{"formula": "trigonal Ba3Ge6O9N4", "sg": "P3, No. 143", "xc": "r2SCAN meta-GGA", "largest electro-optic tensor element rij [pm/V]": 0.95, "(n³r)_max [pm/V]": 6.07, "max. EO figure of merit n³r/εr (εr parallel to the field) [pm/V]": 0.55}
{"formula": "LaIn(AsO4)2", "sg": "I-4", "xc": "r2SCAN meta-GGA", "largest electro-optic tensor element rij [pm/V]": 1.74, "(n³r)_max [pm/V]": 14.3, "max. EO figure of merit n³r/εr (εr parallel to the field) [pm/V]": 0.86}
{"formula": "plumboselite (Pb3O2(SeO3))", "sg": "Cmc21", "xc": "r2SCAN and r2SCAN+rVV10", "largest electro-optic tensor element rij [pm/V]": 3.03, "(n³r)_max [pm/V]": 32.7, "max. EO figure of merit n³r/εr (εr parallel to the field) [pm/V]": 1.53}
{"formula": "defect chalcopyrite In2HgSe4", "xc": "r2SCAN and r2SCAN+rVV10", "largest electro-optic tensor element rij [pm/V]": 7.23, "(n³r)_max [pm/V]": 154, "max. EO figure of merit n³r/εr (εr parallel to the field) [pm/V]": 12.1}
{"formula": "tetragonal AlGaMgSe4", "sg": "I-4, No. 82", "xc": "r2SCAN and r2SCAN+rVV10", "largest electro-optic tensor element rij [pm/V]": 2.92, "(n³r)_max [pm/V]": 37.4, "max. EO figure of merit n³r/εr (εr parallel to the field) [pm/V]": 4.64}
{"formula": "SrCaB5O9Cl·H2O", "sg": "P1", "xc": "r2SCAN meta-GGA", "largest electro-optic tensor element rij [pm/V]": 5.35, "(n³r)_max [pm/V]": 24.8, "max. EO figure of merit n³r/εr (εr parallel to the field) [pm/V]": 1.80}
{"formula": "orthorhombic PrBS3", "sg": "Pna2_1, No. 33", "xc": "r2SCAN meta-GGA", "largest electro-optic tensor element rij [pm/V]": 4.76, "(n³r)_max [pm/V]": 74.9, "max. EO figure of merit n³r/εr (εr parallel to the field) [pm/V]": 4.83}
{"formula": "tetragonal ZnMgSe2", "sg": "P-4m2, No. 115", "xc": "r2SCAN and r2SCAN+rVV10", "largest electro-optic tensor element rij [pm/V]": 1.44, "(n³r)_max [pm/V]": 17.2, "max. EO figure of merit n³r/εr (εr parallel to the field) [pm/V]": 2.18}
{"formula": "orthorhombic Pr4O4Se3", "sg": "Amm2, No. 38", "xc": "r2SCAN meta-GGA", "largest electro-optic tensor element rij [pm/V]": 8.45, "(n³r)_max [pm/V]": 262, "max. EO figure of merit n³r/εr (εr parallel to the field) [pm/V]": 22.6}